| Crystal | Space group | Method | Refractive index at long wavelengths | Electronic permittivity | Refractive index at 589 nm | Birefringence at long wavelengths | Birefringence at 589 nm | Abbe number | experiment |
|---|---|---|---|---|---|---|---|---|---|
| Ba(ClO4)2·3H2O | P6_3/m, no. 176 | r2SCAN shifted to the HSE06 gap | 1.58 | 2.50 | 1.59 | 0.001 | 0.001 | 77 | refractive index = 1.533 |
| C12H24CdCl6N4O2 | P-1, no. 2 | r2SCAN+rVV10 shifted to the HSE06 gap | 1.73 | 3.00 | 1.77 | 0.175 | 0.193 | 31 | - |